First-principles data

HfPtTi2S8 (P3m1) by rVV10 -> volume of the conventional unit cell 245.4 Å³, number of atoms in the cell 12
ordered InAs0.5P0.5 (P-4m2) by DFT (PBE) -> volume of the conventional unit cell 112.0 Å³, number of atoms in the cell 4
Sc5AlN6 (R3) by MACE-MPA-0 (machine-learned potential) (remark: doubtful) -> volume of the conventional unit cell (hexagonal axes) 463.9 Å³, number of formula units Z 3, volume per atom 12.89 Å³
RuAlGa (Fdd2) by r2SCAN meta-GGA -> volume of the conventional unit cell (Z = 8) 331.0 Å³
Ge3As2Te6 (R-3m) by r2SCAN+rVV10 -> volume of the conventional unit cell (hexagonal axes, 33 atoms) 897.6 Å³
Ag8Si3GeS12 (P1) by r2SCAN meta-GGA -> volume of the conventional unit cell 518.8 Å³, number of formula units Z 1
V6Ga2C (I4/mmm) by DFT (PBEsol) -> volume of the conventional unit cell 227.0 Å³, number of atoms in the cell 18
AgCd(NO2)3 (C2) by r2SCAN meta-GGA -> volume of the conventional unit cell 333.5 Å³, number of atoms in the cell 22, volume per atom 15.16 Å³